Computed values

Calculations on Hf<sub>2</sub>Nb<sub>2</sub>VN<sub>5</sub> in P3m1 with PBEsol+DMFT yield a γ of 10.76 mJ/(mol K²).
Calculations on CoPtCu in Imm2 with PBEsol+DMFT yield a γ of 79.50 mJ/(mol K²).
With PBEsol+DMFT, we obtain for the (11-20) surface of Ir2CoZn in R3m (5.4 Å film) a γ of 52.44 mJ/(mol K²).
Calculations on Sb16Te3 in R-3m with r²SCAN+rVV10 yield an E above hull of 2 meV atom⁻¹, a cohesive energy of 2.78 eV per atom, a N(E<sub>F</sub>) of 0.05 per eV per atom, a bare Sommerfeld coefficient of 2.1 mJ/(mol K²), a density ρ of 6.55 g/cm3 and a heat of formation with spin-orbit effects included of -0.030 eV per atom.
Calculations on Pd<sub>2</sub>AuZn in I4/mmm with DFT (r2SCAN) yield an E above hull of 41 meV atom⁻¹, a cohesive energy of 3.63 eV per atom, a N(E<sub>F</sub>) of 0.24 per eV per atom, a bare Sommerfeld coefficient of 2.28 mJ/(mol K²), a density ρ of 12.95 g/cm3 and a heat of formation with spin-orbit effects included of -0.363 eV per atom.
Calculations on ZnGa2Te4 in I-42m with r²SCAN+rVV10 yield a C<sub>V</sub> at 50 K of 74.9 J/(mol K), a C<sub>V</sub> at 100 K of 129.5 J/(mol K), a C<sub>V</sub> at 200 K of 160.3 J/(mol K), a C<sub>V</sub> at 298 K of 168.0 J/(mol K), a C<sub>V</sub> at 600 K of 172.9 J/(mol K) and a C<sub>V</sub> at 1000 K of 174.3 J/(mol K). In the lab, ZnGa2Te4 (phase not stated) shows a heat capacity of 174.8 J/(mol K) (300 K, smoothed values).
With DFT (r2SCAN), we obtain for Sm<sub>3</sub>GaO<sub>6</sub> in Cmc2<sub>1</sub> a vibrational contribution to the entropy at 50 K of 16 J/(mol K), a vibrational contribution to the entropy at 100 K of 57 J/(mol K), a vibrational contribution to the entropy at 200 K of 145 J/(mol K), a vibrational contribution to the entropy at 298 K of 218 J/(mol K), a vibrational contribution to the entropy at 600 K of 372 J/(mol K) and a vibrational contribution to the entropy at 1000 K of 495 J/(mol K).
Calculations on ZrGaSi<sub>2</sub> in Cmcm with PET-MAD, harmonic, on a structure that the potential relaxed and DFT didn't yield a MLIP ratio of the top to the bottom of the first phonon gap (1 if gapless) of 1, a zero-point energy from a machine-learned potential of 40.5 meV atom⁻¹ and a vibrational entropy at 298 K from a machine-learning potential of 110.4 J/(mol K).
With r²SCAN, harmonic, at constant volume, we obtain for Ti<sub>3</sub>Ga<sub>2</sub>N in P4<sub>1</sub>32 a constant-volume heat capacity at 298 K (r2SCAN, harmonic approximation) of 129.0 J/(mol K).
Calculations on FeIn<sub>2</sub>TeO<sub>8</sub> in Cmmm with r²SCAN+U yield an E above hull of 124 meV atom⁻¹, a N(E<sub>F</sub>) of 0.11 per eV per atom, a bare Sommerfeld coefficient of 3.1 mJ/(mol K²), a density ρ of 6.34 g/cm3 and a heat of formation with spin-orbit effects included of -1.484 eV per atom.
Calculations on Ca4IrBi in C2/c with DFT (r2SCAN) yield an E above hull of 36 meV atom⁻¹, a cohesive energy of 3.58 eV per atom, a N(E<sub>F</sub>) of 0.41 per eV per atom, a bare Sommerfeld coefficient of 5.76 mJ/(mol K²), a density ρ of 5.05 g/cm3 and a heat of formation with spin-orbit effects included of -0.603 eV per atom.
With DFT (r2SCAN), we obtain for amorphous zirconium-titanium-nickel (54 at.% Zr, 24 at.% Ti and 22 at.% Ni) (remark: a learned potential made the glass) a phonon entropy at 300 K of 4.43 k_B per atom and a ZPE of 27.4 meV atom⁻¹.